| compound | symmetry | functional | remark | magnetic moment [μB per formula unit] |
|---|---|---|---|---|
| Sr2ScO3I | P4/nmm | r2SCAN+rVV10 | - | 0.00 |
| MnNiAs4 | P2/m | r2SCAN | - | 0.00 |
| ScTiS | P4/nmm | PBEsol+SOC | - | 0.47 |
| W2IrB2 | Cmmm | r2SCAN | - | 0.00 |
| La3Ag3Zn | C2/m | r2SCAN | - | 0.55 |
| MnNi | P4/mmm | BEEF-vdW | in its own antiferromagnetic order | 0.00 |
| La2Pd5Cu5 | Cmmm | r2SCAN | - | 0.00 |
| Zr3NiPt2In2Sb | Imm2 | r2SCAN | - | 0.00 |
| ScNiGa5 | P4/mmm | r2SCAN | - | 0.00 |
| BeCN2 | Pna21 | r2SCAN | - | 0.00 |
| Fe3As | P63/mmc | LDA+SOC | - | 6.98 |
| Co4NiPtAl6 | C2/m | vdW-DF2 | another spin order may be lower | 2.19 |
| MnPd3 | Pm-3m | LDA | other calculations of this phase find no net moment | 4.21 |
| Cu2Ti6O13 | C2/m | r2SCAN+U | - | 0.00 |
| V2Mn3Ga | Cmmm | r2SCAN | - | 4.18 |
| Hf3ZrN | C2/m | r2SCAN | - | 0.00 |